{"compound": "Fm-3m ScS(100) on Pm-3m YZn(100), fit 2", "method": "r2SCAN+rVV10", "work of separation [J/m²]": 2.00, "shortest distance across [Å]": 2.70, "contact potential [eV]": -0.305}
{"compound": "TiHfN2O", "space_group": "I4mm, No. 107", "method": "DFT-r2SCAN", "lattice constant a [Å]": 3.882, "lattice constant c [Å]": 10.40, "density [g/cm³]": 5.726, "mean distance to the nearest neighbour [Å]": 1.926}
{"compound": "Pt3Ca2Ge2", "space_group": "C2/m, No. 12", "method": "DFT-r2SCAN", "quadrupole coupling size (Ge) [MHz]": 13.4, "highest NQR line (Ge) [MHz]": 2.15}
{"compound": "HfCr2Tl3S6", "space_group": "C2/m, No. 12", "method": "DFT-r2SCAN", "resistivity times mean free path along worst axis [×10⁻¹⁶ Ω m²]": 442, "spin polarisation of current [%]": 20}
{"compound": "FeMn5", "system": "(010)-oriented film, approximately 11 Å thick, with Cr on the outermost Mn sites", "method": "DFT (LDA)", "remark": "doubtful", "net magnetic moment [μB per atom]": 0.0}
{"compound": "tetragonal BaHI(001)/hexagonal BaNiO3(11-20) interface", "method": "r2SCAN+rVV10 with HSE06 band edges", "valence offset (film less substrate) [eV]": 2.32, "conduction offset (film less substrate) [eV]": 2.62}
{"compound": "TaYON2", "space_group": "P-1, No. 2", "method": "DFT-r2SCAN", "volume [Å³ per atom]": 12}
{"compound": "YPd2Tl3", "space_group": "P6/mmm", "method": "MN12-L", "density of states within about 0.2 eV of the Fermi level [states/eV per atom]": 0.489}
{"compound": "BiPtSc", "space_group": "F-43m, No. 216", "method": "DFT-r2SCAN", "elastic constant (C11) [GPa]": 166, "elastic constant (C12) [GPa]": 81.5, "elastic constant (C44) [GPa]": 52.2}
{"compound": "CaNiAl4", "space_group": "Pmma", "method": "DFT-r2SCAN", "quadrupole coupling size (Ni) [MHz]": 5.79, "highest NQR line (Ni) [MHz]": 3.12}
{"compound": "Mn3SrTl4F12", "space_group": "Im-3m, No. 229", "method": "r2SCAN+U", "formation energy [eV per atom]": -2.7}
{"compound": "MnPdLaGe2", "space_group": "I-4m2, No. 119", "method": "HISS", "theoretical band gap [eV]": 0.0}
{"compound": "NaK2PO4", "space_group": "I-4, No. 82", "method": "DFT-r2SCAN", "nearest neighbours (P–O) [Å]": 1.55, "nearest neighbours (Na–O) [Å]": 2.23, "nearest neighbours (K–O) [Å]": 2.61}
{"compound": "Ru3MoV4", "space_group": "Pmmm, No. 47", "method": "DFT-r2SCAN", "site moments (Mo) [μB]": -0.23}
{"compound": "ScLa3Sb5", "space_group": "P63/mcm, No. 193", "method": "r2SCAN+rVV10", "states at the Fermi level per eV per atom of its element (La 5d)": 0.11, "states at the Fermi level per eV per atom of its element (La 4f)": 0.064, "states at the Fermi level per eV per atom of its element (Sc 3d)": 0.17, "states at the Fermi level per eV per atom of its element (Sb 5s)": 0.011, "states at the Fermi level per eV per atom of its element (Sb 5p)": 0.31}
{"compound": "Al2GaV5", "space_group": "I4/mmm, No. 139", "method": "WC", "density of states within about 0.2 eV of the Fermi level [states/eV per atom]": 0.869}